First-principles data

tetragonal Ca₂CoH₅ (I4mm, no. 107) was studied in r2SCAN+SOC, where its valence spin splitting equals 2 meV, its valence spin splitting coefficient α equals 0.09 eV Å and its conduction spin splitting equals 1 meV.